{"formula": "PdPt5Zn2", "sg": "Pbam", "xc": "DFT (r2SCAN)", "first-neighbor distance r(Pd–Zn) [Å]": 2.73, "nearest-neighbour spacing d(Pt–Pt) [Å]": 2.73, "first-neighbor distance r(Pt–Zn) [Å]": 2.73}
{"formula": "C7H18Br2N4OPdS", "sg": "P-1", "xc": "r²SCAN+rVV10", "first-neighbor distance r(N–H) [Å]": 1.02, "first-neighbor distance r(H–C) [Å]": 1.08, "first-neighbor distance r(N–C) [Å]": 1.32, "first-neighbor distance r(O–S) [Å]": 1.51, "first-neighbor distance r(Pd–C) [Å]": 1.96, "first-neighbor distance r(H–Br) [Å]": 2.41}
{"formula": "La5SbS4", "sg": "I4/mmm", "xc": "r²SCAN+rVV10", "first-neighbor distance r(La–S) [Å]": 2.90, "first-neighbor distance r(La–Sb) [Å]": 3.02}
{"formula": "Ta5Se2", "sg": "I4/mmm", "xc": "r²SCAN+rVV10", "first-neighbor distance r(Ta–Se) [Å]": 2.67, "nearest-neighbour spacing d(Ta–Ta) [Å]": 2.86}
{"formula": "Zr2PdAl3", "sg": "P6_3/mmc", "xc": "DFT (r2SCAN)", "first-neighbor distance r(Pd–Al) [Å]": 2.61, "nearest-neighbour spacing d(Zr–Zr) [Å]": 3.02}
{"formula": "antimony pentoxide", "sg": "Pbam", "xc": "DFT (r2SCAN)", "first-neighbor distance r(Sb–O) [Å]": 1.90}
{"formula": "V5Al", "sg": "Cmmm", "xc": "DFT (r2SCAN)", "nearest-neighbour spacing d(V–V) [Å]": 2.55, "first-neighbor distance r(V–Al) [Å]": 2.65}
{"formula": "Ti2MnGa", "sg": "P4/mmm", "xc": "DFT (r2SCAN)", "first-neighbor distance r(Ti–Mn) [Å]": 2.58, "first-neighbor distance r(Ti–Ga) [Å]": 2.71}
{"formula": "KGdMnTe3", "sg": "Cmcm", "xc": "r²SCAN+rVV10", "first-neighbor distance r(Mn–Te) [Å]": 2.69, "first-neighbor distance r(Gd–Te) [Å]": 3.11, "first-neighbor distance r(K–Te) [Å]": 3.53}
{"formula": "Ca3Si2As4", "sg": "P2_1/c", "xc": "DFT (r2SCAN)", "first-neighbor distance r(Si–As) [Å]": 2.33, "first-neighbor distance r(Ca–As) [Å]": 2.95}
{"formula": "TaCu5", "sg": "P4/mmm", "xc": "DFT (r2SCAN)", "nearest-neighbour spacing d(Cu–Cu) [Å]": 2.48, "nearest-neighbour spacing d(Ta–Ta) [Å]": 2.74}
{"formula": "LaY2Mg2", "sg": "Cmcm", "xc": "DFT (r2SCAN)", "first-neighbor distance r(Y–Mg) [Å]": 3.27, "first-neighbor distance r(La–Mg) [Å]": 3.40}
{"formula": "Zn7Ga12Al", "sg": "R-3", "xc": "DFT (r2SCAN)", "first-neighbor distance r(Zn–Ga) [Å]": 2.53, "first-neighbor distance r(Zn–Al) [Å]": 2.67}
{"formula": "BiSn5Se7", "sg": "Cmcm", "xc": "r²SCAN+rVV10", "first-neighbor distance r(Sn–Se) [Å]": 2.80, "first-neighbor distance r(Bi–Se) [Å]": 2.91}
{"formula": "Sr2TbPaO6", "sg": "P2_1/c", "xc": "DFT (r2SCAN)", "first-neighbor distance r(Pa–O) [Å]": 2.18, "first-neighbor distance r(Tb–O) [Å]": 2.28, "first-neighbor distance r(Sr–O) [Å]": 2.50}
{"formula": "Y2Ru3IrGe4", "sg": "P-4m2", "xc": "DFT (r2SCAN)", "first-neighbor distance r(Ru–Ge) [Å]": 2.42, "first-neighbor distance r(Ir–Ge) [Å]": 2.44, "first-neighbor distance r(Y–Ru) [Å]": 3.23}
{"formula": "PaPuGa6", "sg": "P-6m2", "xc": "DFT (r2SCAN)", "nearest-neighbour spacing d(Ga–Ga) [Å]": 2.73, "first-neighbor distance r(Pu–Ga) [Å]": 3.01, "first-neighbor distance r(Pa–Ga) [Å]": 3.05}
{"formula": "silicon diselenide", "sg": "P2_1/c", "xc": "r²SCAN+rVV10", "first-neighbor distance r(Si–Se) [Å]": 2.28}
{"formula": "Ba2NiPuO6", "sg": "Fm-3m", "xc": "r²SCAN+U", "first-neighbor distance r(Pu–O) [Å]": 2.07, "first-neighbor distance r(Ni–O) [Å]": 2.08, "first-neighbor distance r(Ba–O) [Å]": 2.93}
{"formula": "VRu2Zn", "sg": "P4/mmm", "xc": "DFT (r2SCAN)", "first-neighbor distance r(V–Ru) [Å]": 2.56, "first-neighbor distance r(Ru–Zn) [Å]": 2.61}
{"formula": "CaNi2Si", "sg": "Cmcm", "xc": "DFT (r2SCAN)", "first-neighbor distance r(Ni–Si) [Å]": 2.28, "first-neighbor distance r(Ca–Si) [Å]": 2.95}
{"formula": "CsNa2Cd2F7", "sg": "I4/mmm", "xc": "DFT (r2SCAN)", "first-neighbor distance r(Cd–F) [Å]": 2.20, "first-neighbor distance r(Na–F) [Å]": 2.26, "first-neighbor distance r(Cs–F) [Å]": 3.18}
{"formula": "Ag2ZnSnTe4", "sg": "I-42m", "xc": "r²SCAN+rVV10", "first-neighbor distance r(Zn–Te) [Å]": 2.66, "first-neighbor distance r(Ag–Te) [Å]": 2.75, "first-neighbor distance r(Sn–Te) [Å]": 2.79}
{"formula": "SrNpBr6", "sg": "R-3", "xc": "r²SCAN+rVV10", "first-neighbor distance r(Np–Br) [Å]": 2.76, "first-neighbor distance r(Sr–Br) [Å]": 3.05}